{"formula": "Ca2TiSnSi2O10", "sg": "P-1, triclinic", "case": "Sn vacancy defect (VSn), at the allowed chemical potentials that minimize its formation energy", "xc": "r2SCAN with HSE06 band edges", "defect formation energy at the valence band maximum (q = -4) [eV]": 16.46}
{"formula": "Sr3AlSb3", "sg": "Cmce, orthorhombic", "xc": "r2SCAN with spin–orbit coupling", "remark": "The undoped crystal's own electrons and holes change the coefficient by 10 μV/K or more up to 10¹⁹ per cm³ at 900 K, and the second set's often at heavier doping and lower temperature too. Those values hang on the gap, and on giving electrons and holes the same relaxation time. r2SCAN usually makes a gap too narrow. HSE06 gives these bands a gap of 0.83 eV", "c-axis Seebeck coefficient αc (undoped, T = 600 K) [μV K⁻¹]": -38, "c-axis Seebeck coefficient αc (undoped, T = 900 K) [μV K⁻¹]": -74}
{"formula": "Cs2In4O7", "sg": "P-31m, trigonal", "xc": "r2SCAN shifted to the HSE06 gap", "ordinary-ray index of refraction at a wavelength of 589 nm": 2.04, "refractive index n in the crystallographic c direction at λ = 589 nm": 2.00}
{"formula": "Ba3InN3", "sg": "P63/m", "case": "elements: metals", "xc": "DFT (r2SCAN)", "E_form of the lowest-energy stoichiometric antisite pair [eV]": 2.77}
{"formula": "rutile GeO2", "sg": "P42/mnm", "case": "(100) surface, ending in O over Ge", "xc": "DFT (r2SCAN)", "perpendicular relaxation of the outermost oxygen atoms away from the slab's central plane [Å]": 0.11}
{"formula": "Hf2Si", "sg": "I4/mcm, tetragonal", "xc": "Eliashberg theory (on r2SCAN's linear response, with PBEsol's spin-orbit correction)", "Sommerfeld coefficient γ (r2SCAN, SOC-corrected where applicable) [mJ/(mol K²)]": 3.64, "r2SCAN superconducting critical temperature from the anisotropic Eliashberg equations with any spin–orbit coupling (SOC) correction applied [K]": 0.0, "EPC constant λ": 0.25, "superconducting Tc within the isotropic approximation to Eliashberg theory [K]": 0.0, "product λ⟨ω²⟩ of EPC constant and mean square phonon frequency in r2SCAN, with any SOC correction [meV²]": 105, "logarithmic moment ω_log of the Eliashberg spectral function at the r2SCAN level, after any spin-orbit correction [meV]": 16.7}
{"formula": "Zn3Ga2Se6", "sg": "R3, rhombohedral", "xc": "r2SCAN shifted to the HSE06 gap", "ordinary-ray index of refraction at a wavelength of 589 nm": 2.70, "refractive index n in the crystallographic c direction at λ = 589 nm": 2.75}
{"formula": "Hf4RhGa", "sg": "I422, tetragonal", "xc": "DFT (r2SCAN)", "main component Vzz of the EFG tensor at Hf [×10²¹ V/m²]": 12.9, "electric field gradient asymmetry η at the hafnium nucleus": 0.62, "Hf NQCC (absolute value) [MHz]": 1051, "highest zero-field quadrupole resonance frequency of the Hf nuclei [MHz]": 216, "main component Vzz of the EFG tensor at Rh [×10²¹ V/m²]": -2.69, "electric field gradient asymmetry η at the rhodium nucleus": 0.00}